## Hf3InN in Cmcm, #63
DFT (r2SCAN) results
mean atomic volume: 18 Å3/atom

## C5H6ClN3 in P21/c
r2SCAN+rVV10 results
conduction-band effective mass: 3.80 m_0

## La2PdGa12 in P4/nbm, #125
DFT (r2SCAN) results
absorption cross section per particle volume (C_abs/V) for a small sphere immersed in water, 400 to 700 nm: 10 μm²/μm³
absorption cross section per particle volume (C_abs/V) for a small sphere immersed in water, 700 to 1350 nm: 3.9 μm²/μm³

## Mg4Zn2Al in R-3m, #166
DFT (r2SCAN) results
enthalpy of formation: 0.0 eV atom⁻¹